Na2LaScTe4 (space group P2/m); r²SCAN+rVV10 shifted to the HSE06 gap; calculated onset above band gap: 0.66 eV; onset of direct absorption at 10 per μm: 2.50 eV; direct absorption at 589 nm: 0.35 per μm; efficiency of an ideal solar cell 0.5 μm thick by direct absorption: 13.5 %
HfTa2NbC4 (space group Pmm2); PBEsol; phonon-limited resistivity at 300 K: 20.8 μΩ cm
Sr9Ni7O21 (space group R-3c); r²SCAN+U and HSE06; static dielectric constant: 16.3
Sr2Ag6P5 (space group I4/mmm); r2SCAN; mean interband ε2 from 800 to 2500 nm: 9.5
Ca2Au3Ga4 (space group Cmce); r2SCAN; states at the Fermi level per eV per atom of its element (Ca 3d): 0.43; states at the Fermi level per eV per atom of its element (Au 5d): 0.098; states at the Fermi level per eV per atom of its element (Ga 4s): 0.062; states at the Fermi level per eV per atom of its element (Ga 4p): 0.46
La2IrGa3 (space group Cm); r2SCAN; formation energy: -0.77 eV per atom
Mg5Au2Zn (space group Pbam); r2SCAN; states at Fermi level with spin-orbit coupling: 0.29 per eV per atom
Nb14MoIn (space group P4/mmm); r2SCAN; field gradient Vzz (Mo): 0.95 ×10²¹ V/m²; field gradient's asymmetry (Mo): 0.00; quadrupole coupling size (Mo): 0.505 MHz; highest NQR line (Mo): 0.152 MHz; field gradient Vzz (In): -0.12 ×10²¹ V/m²; field gradient's asymmetry (In): 0.00
La2YIn9 (space group P4/mmm); r2SCAN; colour CIELAB (L*): 89; colour CIELAB (a*): -2; colour CIELAB (b*): 4; colour CIELAB (C*): 4
Rb3NaPu2Se6 (space group C2/m); r²SCAN+rVV10; calculated least direct gap: 0.61 eV
SrIn2Sn2 (space group P-3m1), 119Sn Mössbauer spectrum; r2SCAN; isomer shift against CaSnO3 or SnO2 (Sn): 2.05 mm/s; quadrupole splitting (Sn): 0.23 mm/s; field gradient Vzz (Sn): -2.79 ×10²¹ V/m²; field gradient's asymmetry (Sn): 0.00
Y2Pd4CuGa3 (space group P-4m2); r2SCAN; colour CIELAB (L*): 81; colour CIELAB (a*): 6; colour CIELAB (b*): 16; colour CIELAB (C*): 17
VOF2 (vanadyl difluoride) (space group C2); r²SCAN+U; gap slope with pressure: -19.1 meV/GPa; calculated gap slope with log volume: 0.49 eV; calculated least direct gap slope with log volume: 0.36 eV; log moment slope with log volume: 0.08; hydrostatic bulk modulus: 25.6 GPa
ScPd2Zn2 (space group C2/m), (100) face, top layer Sc, then Pd; r2SCAN; work function: 2.75 eV
MgTaPtAu (space group P4mm); LDA (remark: doubtful: it includes the strain energy of another functional's geometry); formation energy: -0.52 eV per atom
Ge3Sb2SeTe5 (space group Cm); rVV10 (remark: doubtful); density of states within about 0.4 eV of the Fermi level: 0.277 states/eV per atom
Rb3Sr2BiO6 (space group C2/m); r2SCAN; quadrupole coupling size (Bi): 49.5 MHz; highest NQR line (Bi): 8.22 MHz
Ti4VTe8 (space group R-3m); r²SCAN+rVV10; sizes of spin moments (with spin-orbit coupling, V): 2.51 μB; net spin moment (with spin-orbit coupling): 0.79 μB per formula unit
Fr3KCd2F9 (space group P-3m1); r2SCAN; mean Bader charge (Fr): 0.94 e; mean Bader charge (K): 0.89 e; mean Bader charge (Cd): 1.56 e; mean Bader charge (F): -0.76 e
Mn2Ga3 (space group P-3m1), -2.4% biaxial strain in the (0001) plane; v2-sregTM; magnetic moment: 0.70 μB per atom
SrCdOS (space group P63mc); r2SCAN; mean on site force constant (Sr): 103 N/m; mean on site force constant (Cd): 118 N/m; mean on site force constant (O): 127 N/m; mean on site force constant (S): 103 N/m
SbO2F (space group Cc), O_i, reservoirs: phases into which the host would decompose; r²SCAN with HSE06 band edges; formation energy with Fermi level at valence band top (charge 0): 3.09 eV; formation energy with Fermi level at valence band top (charge -1): 6.32 eV
RbBa2PuI8 (space group P2/m); r²SCAN+U; field gradient Vzz (Rb): 2.48 ×10²¹ V/m²; field gradient's asymmetry (Rb): 0.84; quadrupole coupling size (Rb): 8.01 MHz; highest NQR line (Rb): 4.45 MHz; field gradient Vzz (Ba): 3.02 ×10²¹ V/m²; field gradient's asymmetry (Ba): 0.93
YCrOSe2 (space group C2/m); r2SCAN; magnetic moment: 0.00 μB per atom
Mn2CoGe (space group Imm2), (001) face, top layer MnCo, then MnGe and, on the other side, top layer MnGe, then MnCo; r2SCAN; mean surface energy: 1.50 J/m²; mean tensile surface stress averaged over directions: 1.1 N/m
Sc3Ga, (10-10) film, about 11 Å thick; HSE12s; calculated band gap: 0.00 eV
MnPt3 (space group P63/mmc); r2SCAN; bulk modulus: 219 GPa
NaLaHg2Ti4O12 (space group Imm2), spin-unpolarized; r²SCANh; volume: 11.3 Å³ per atom
MgCd2ZnSe4 (space group I-4), valence-band holes; r²SCAN with spin–orbit coupling; highest power factor over relaxation time (300 K): 7.6 ×10¹⁰ W/(m K² s); highest power factor over relaxation time (600 K): 27 ×10¹⁰ W/(m K² s); highest power factor over relaxation time (900 K): 50 ×10¹⁰ W/(m K² s)
BaInSb (space group Pnma); r²SCAN+rVV10; interband ε2 (3 eV): 14; interband ε2 (5 eV): 6.4
Ba2WO3F4 (space group Cc); r2SCAN; electronic permittivity: 2.99; ionic permittivity: 11.3; refractive index: 1.73; birefringence: 0.135; reflectance below the gap: 0.072; electronic polarisability: 15.0 Å³ per formula unit
ScMg3Ag (space group C2/m); r2SCAN; absorption of a small sphere in water (400 to 700 nm): 18 μm²/μm³; absorption of a small sphere in water (700 to 1350 nm): 4.9 μm²/μm³